Li4CuWO6 (C2, No. 5) was studied in r2SCAN+U, where its depth of the other spin channel's band edge below the valence band maximum equals 0.35 eV and its energy separation between the spin-up and spin-down conduction band minima equals 1.10 eV.